First-principles data

| compound | space group | case | theory | result |
|---|---|---|---|---|
| Y2SiO5 | P21/c | Zr on Y's site, site 4e at 0.03 0.13 0.23 | r2SCAN with HSE06 band edges | number of unpaired electrons in the +1 charge state 0.00; number of unpaired electrons in the 0 charge state 1; number of unpaired electrons in the -1 charge state 2 |
| Fe<sub>3</sub>Si | P6<sub>3</sub>/mmc | - | r2SCAN | unscreened Drude plasma frequency ħω_p 4.76 eV; lowest of the three principal unscreened plasma energies 4.14 eV; lowest plasmon energy 19.73 eV; solar absorptance α<sub>s</sub> (opaque) 40 %; visible light transmittance of a 10 nm film 19 %; width of the hyperbolic region 0.00 eV |